Computed values

| compound | space group | system | functional | remark | result |
|---|---|---|---|---|---|
| Rb3CeSc3Se8 | R-3m, #166 | - | r²SCAN+rVV10 | - | number of electrons in occupied 4p states per Rb atom 6.0; normalized first moment of the occupied Rb 4p projected density of states about the VBM -10.65 eV; number of electrons in occupied 5d states per Ce atom 2.2; number of electrons in occupied 4f states per Ce atom 1.0; normalized first moment of the occupied Ce 4f projected density of states about the VBM -0.65 eV; number of electrons in occupied 3d states per Sc atom 1.6 |
| YCuHfS4 | Imma, #74 | negative charge carriers (e⁻) | HSE06 with spin–orbit coupling | - | maximum power factor divided by relaxation time at room temperature 2.5 ×10¹⁰ W/(m K² s); maximum power factor divided by relaxation time at 600 K 9.9 ×10¹⁰ W/(m K² s); maximum power factor divided by relaxation time at 900 K 22 ×10¹⁰ W/(m K² s) |
| GaAl5P5As | Cm | +2% biaxial strain in the (001) plane, other dimensions held | r2SCAN meta-GGA | - | softest optical mode frequency at q = 0 (negative if unstable) 91.72 1/cm; average ε∞ 7.921; orientationally averaged refractive index in the long-wavelength limit 2.814 |
| Ba2Ag3In2 | Cmcm, #63 | - | r2SCAN meta-GGA | - | PDOS(EF) of barium 5d orbitals per eV per atom of Ba 0.70; PDOS(EF) of silver 4d orbitals per eV per atom of Ag 0.036; PDOS(EF) of indium 5s orbitals per eV per atom of In 0.055; PDOS(EF) of indium 5p orbitals per eV per atom of In 0.54 |
| Ag5Sn | P-62m, #189 | - | DFT (PBEsol) | - | enthalpy of formation -0.03 eV/atom |
| Sc3Ir2Pd | P4/mmm, #123 | - | r2SCAN meta-GGA | - | DOS at the Fermi level 0.35 per eV per atom |
| SrRu2B2(1 1 0) slab | Fddd, #70 | - | r2SCAN meta-GGA | - | work function φ 3.94 eV |
| delta-magnesium tetrahydroborate | - | - | r2SCAN meta-GGA | - | average Bader volume of Mg 6.0 Å3; average Bader volume of B 3.9 Å3; average Bader volume of H 10.0 Å3 |
| CeCu2In | Fm-3m, #225 | neutral In vacancy, cell size N_atoms = 32 | BEEF-vdW | doubtful | total spin magnetic moment of the cell 5.699 μB |
| half-Heusler TaRuSb | - | Ta vacancy | r²SCAN with HSE06 band edges | - | (+/0) CTL above the VBM 0.74 eV; (+/0) CTL below the CBM 0.56 eV; (0/−) CTL above the VBM 0.74 eV; (0/−) CTL below the CBM 0.55 eV; (−/2−) CTL above the VBM 0.74 eV; (−/2−) CTL below the CBM 0.55 eV |
| C2H8NNaO6P2 | P-1, #2 | Na vacancy | r²SCAN+rVV10 with HSE06 band edges | further charges may be stable | spectral width of the emission at room temperature (e⁻ capture, initial q = 0) 1.07 eV |
| Ca3AgSi3 | C2/m, #12 | - | r2SCAN meta-GGA | - | PDOS(EF) of calcium 3d orbitals per eV per atom of Ca 0.17; PDOS(EF) of silver 4d orbitals per eV per atom of Ag 0.053; PDOS(EF) of silicon 3p orbitals per eV per atom of Si 0.25 |